{"compound": "Zr4N3", "space_group": "P-1", "method": "DFT (r2SCAN)", "average DOS within approximately ±0.4 eV of the Fermi level [states/eV per atom]": 0.366}
{"compound": "Y5Ir2Sb", "space_group": "I4/mcm", "system": "La at the Y position (LaY) (3-fold site), La doping level: 10%", "method": "HSE12s", "average DOS within approximately ±0.4 eV of the Fermi level [states/eV per atom]": 0.719}